Computed values

Crystal & Space group & Theory & Result \\
\hline
MnCu$_2$SnTe$_3$Se & #8 & HSE06 & unit cell volume (Z = 2) 453.7 Å³ \\
Ag$_3$PrBi$_2$ & #164 & MACE-MPA-0 (machine-learned potential) & volume of the conventional unit cell (Z = 1) 150.2 Å³; volume per atom 25.04 Å³ \\